{"formula": "MgZn3O4", "sg": "Pmn21", "case": "temperature: 300, mass of: Mg, mass: 10.7", "xc": "Boltzmann equation in r²SCAN, with Mg's mass set to 10.7", "off-diagonal share of the phonon thermal conductivity at 300 K from r2SCAN Boltzmann transport with one atomic species assigned a different mass [%]": 0.97, "4-phonon to total scattering rate ratio τ_4ph⁻¹/τ_tot⁻¹ for heat-carrying modes with one element's mass rescaled (phonon BTE, r2SCAN, 300 K) [%]": 7.5, "mean free path above which phonons carry half of the heat at 300 K (Boltzmann transport equation, r²SCAN, altered mass for one element) [nm]": 179.0, "κph,a (300 K, r2SCAN BTE, modified mass for one atomic species) [W m⁻¹ K⁻¹]": 24.33, "r2SCAN lattice thermal conductivity κ_lat in the b direction at 300 K from the Boltzmann transport equation with one element's mass altered [W m⁻¹ K⁻¹]": 23.22, "c-axis lattice thermal conductivity at 300 K from the Boltzmann transport equation in r2SCAN with the atomic mass of one element altered [W m⁻¹ K⁻¹]": 27.91}